formula, space group, case, functional, result
trisodium antimonate (Na3SbO4), #13, "(0 1 0) facet, top layer Na, then Na and 2 O", r²SCAN, vertical relaxation of surface sodium (negative towards the centre of the slab) -0.33 Å
OsY6I10, #2, "(0 0 1) facet, top layer I, then I and I", r2SCAN+rVV10, vertical relaxation of surface iodine (negative towards the centre of the slab) -0.03 Å
C5H3ClCuNS, #14, "(1 0 -1) facet, top layer H, then SCl, H and C", r2SCAN+rVV10, vertical relaxation of surface hydrogen (negative towards the centre of the slab) 0.15 Å
Al4Cr3, #139, "(1 0 3) facet, top layer half a layer of Cr, then Cr and Al", r²SCAN, vertical relaxation of surface chromium (negative towards the centre of the slab) 0.22 Å
Sr2BaO, #227, "(1 1 1) facet, top layer half a layer of Sr, then Ba", r2SCAN+rVV10, vertical relaxation of surface strontium (negative towards the centre of the slab) -0.16 Å
Cu2Pt3Pd, #164, "(10-11) facet, top layer half a layer of Pt, then PdCu2", r²SCAN, vertical relaxation of surface platinum (negative towards the centre of the slab) -0.23 Å
MnGe, P213, "(110) surface, ending in Ge over MnGe", r²SCAN, vertical relaxation of surface germanium (negative towards the centre of the slab) 0.11 Å
AgAuS4, P2/c, "(110) surface, ending in S over S", r²SCAN, vertical relaxation of surface sulfur (negative towards the centre of the slab) 0.00 Å
CoGaAl2, Cmcm, "(001) surface, ending in Al over CoGa", r²SCAN, vertical relaxation of surface aluminum (negative towards the centre of the slab) -0.07 Å
NbTi3O8, #10, "(1 0 -2) facet, top layer O, then O and Ti3NbO4", r2SCAN+U, vertical relaxation of surface oxygen (negative towards the centre of the slab) -0.01 Å
Sc4BaSi5O17, #11, "(1 0 0) facet, top layer 2 O, then Sc2O7", r²SCAN, vertical relaxation of surface oxygen (negative towards the centre of the slab) 0.01 Å
Co3La2, #64, "(0 1 0) facet, top layer La, then Co", r²SCAN, vertical relaxation of surface lanthanum (negative towards the centre of the slab) 0.04 Å
rock-salt LuSe, Fm-3m, "(111) surface, ending in half a plane of Se over Lu", r²SCAN, vertical relaxation of surface selenium (negative towards the centre of the slab) -0.02 Å
SrTiP2O8, #15, "(1 0 0) facet, top layer half a layer of Sr, then O", r²SCAN, vertical relaxation of surface strontium (negative towards the centre of the slab) -0.34 Å